zirconium zinc phosphide (Zr2ZnP) in P2_1/m, #11 by DFT (r2SCAN) → shear modulus of elasticity 86.2 GPa, Young's modulus E 214 GPa, Poisson coefficient 0.24, density 6.58 g/cm³, bulk modulus under hydrostatic loading 137 GPa, universal anisotropy index A^U 0.64